Calculated properties

DFT (r2SCAN) run on Yb2CuGe4O12 (P-1, No. 2), at 600 kelvin finished: κL along a = 2.1 W/(m·K), κL along b = 2.3 W/(m·K), lattice part of the thermal conductivity along c = 2.1 W/(m·K)
DFT (r2SCAN) run on CoSbS3 (Pnma), at 300 K finished: lattice thermal conductivity (kL) = 3.7 W/(m·K), phonon thermal conductivity of the isotopically pure crystal = 3.7 W/(m·K), lattice contribution to the thermal conductivity with 100 nm grains = 2.8 W/(m·K), phonon thermal diffusivity Dph = 1.9 mm²/s, constant-volume heat capacity = 1.96 MJ/(m³ K), anharmonic phonon linewidth as a percentage of phonon frequency (weighted by heat capacity) = 1.8
DFT (r2SCAN) run on trechmannite (AgAsS2), at 300 kelvin finished: κL along a = 0.71 W/(m·K), κL along b = 0.71 W/(m·K), lattice part of the thermal conductivity along c = 0.50 W/(m·K)
r2SCAN+rVV10 run on K4ZrTe4 (P4_2/nmc, No. 137), at 300 kelvin finished: lattice thermal conductivity (kL) = 0.51 W/(m·K), phonon thermal conductivity of the isotopically pure crystal = 0.51 W/(m·K), lattice contribution to the thermal conductivity with 100 nm grains = 0.39 W/(m·K), phonon thermal diffusivity Dph = 0.52 mm²/s, constant-volume heat capacity = 0.98 MJ/(m³ K), anharmonic phonon linewidth as a percentage of phonon frequency (weighted by heat capacity) = 5.3
r2SCAN+rVV10 run on ThNBr (P4/nmm, No. 129), at 600 kelvin finished: lattice thermal conductivity (kL) = 3.9 W/(m·K), phonon thermal conductivity of the isotopically pure crystal = 3.9 W/(m·K), lattice contribution to the thermal conductivity with 100 nm grains = 3.4 W/(m·K), phonon thermal diffusivity Dph = 2.1 mm²/s, constant-volume heat capacity = 1.88 MJ/(m³ K), anharmonic phonon linewidth as a percentage of phonon frequency (weighted by heat capacity) = 2.2
r2SCAN+rVV10 run on ZnInGaSe3S (P1), at 300 K finished: lattice thermal conductivity (kL) = 6.8 W/(m·K), phonon thermal conductivity of the isotopically pure crystal = 6.9 W/(m·K), lattice contribution to the thermal conductivity with 100 nm grains = 3.4 W/(m·K), phonon thermal diffusivity Dph = 4.3 mm²/s, constant-volume heat capacity = 1.57 MJ/(m³ K), anharmonic phonon linewidth as a percentage of phonon frequency (weighted by heat capacity) = 1.1
DFT (r2SCAN) run on Y3GaO6 (Cmc2_1, No. 36), at 300 kelvin finished: κL along a = 5.6 W/(m·K), κL along b = 4.3 W/(m·K), lattice part of the thermal conductivity along c = 7.2 W/(m·K)
r2SCAN+U run on Y2MnSnO6 (R3, No. 146), at 300 kelvin finished: κL along a = 7.5 W/(m·K), κL along b = 7.5 W/(m·K), lattice part of the thermal conductivity along c = 7.1 W/(m·K)
DFT (r2SCAN) run on La2Ta3O8S2 (Pnnm, No. 58), at 300 kelvin finished: κL along a = 4.5 W/(m·K), κL along b = 3.1 W/(m·K), lattice part of the thermal conductivity along c = 5.7 W/(m·K)
DFT (r2SCAN) run on Y2MnScS6 (P21/c), at 600 K finished: κL along a = 1.0 W/(m·K), κL along b = 1.2 W/(m·K), lattice part of the thermal conductivity along c = 1.1 W/(m·K)
DFT (r2SCAN) run on ordered ZnTe0.2Se0.8 (I-4m2, No. 119), at 300 kelvin finished: lattice thermal conductivity (kL) = 11 W/(m·K), phonon thermal conductivity of the isotopically pure crystal = 12 W/(m·K), lattice contribution to the thermal conductivity with 100 nm grains = 5.4 W/(m·K), phonon thermal diffusivity Dph = 6.9 mm²/s, constant-volume heat capacity = 1.66 MJ/(m³ K), anharmonic phonon linewidth as a percentage of phonon frequency (weighted by heat capacity) = 1.0
r2SCAN+rVV10 run on Ba2GeSe4 (Ama2), at 600 K finished: κL along a = 0.34 W/(m·K), κL along b = 0.31 W/(m·K), lattice part of the thermal conductivity along c = 0.35 W/(m·K)
r2SCAN+rVV10 run on Ca6Se5S (C2/m, No. 12), at 300 kelvin finished: lattice thermal conductivity (kL) = 10 W/(m·K), phonon thermal conductivity of the isotopically pure crystal = 11 W/(m·K), lattice contribution to the thermal conductivity with 100 nm grains = 5.7 W/(m·K), phonon thermal diffusivity Dph = 6.5 mm²/s, constant-volume heat capacity = 1.55 MJ/(m³ K), anharmonic phonon linewidth as a percentage of phonon frequency (weighted by heat capacity) = 0.81
DFT (r2SCAN) run on KCu2VS4 (Ama2, No. 40), at 300 kelvin finished: lattice thermal conductivity (kL) = 0.44 W/(m·K), phonon thermal conductivity of the isotopically pure crystal = 0.44 W/(m·K), lattice contribution to the thermal conductivity with 100 nm grains = 0.41 W/(m·K), phonon thermal diffusivity Dph = 0.26 mm²/s, constant-volume heat capacity = 1.67 MJ/(m³ K), anharmonic phonon linewidth as a percentage of phonon frequency (weighted by heat capacity) = 7.5
r2SCAN+rVV10 run on CdInPSe (R3m, No. 160), at 600 kelvin finished: κL along a = 4.2 W/(m·K), κL along b = 4.2 W/(m·K), lattice part of the thermal conductivity along c = 3.6 W/(m·K)
DFT (r2SCAN) run on MgScRhO4 (Imma, No. 74), at 300 kelvin finished: lattice thermal conductivity (kL) = 37 W/(m·K), phonon thermal conductivity of the isotopically pure crystal = 37 W/(m·K), lattice contribution to the thermal conductivity with 100 nm grains = 15 W/(m·K), phonon thermal diffusivity Dph = 14 mm²/s, constant-volume heat capacity = 2.70 MJ/(m³ K), anharmonic phonon linewidth as a percentage of phonon frequency (weighted by heat capacity) = 0.79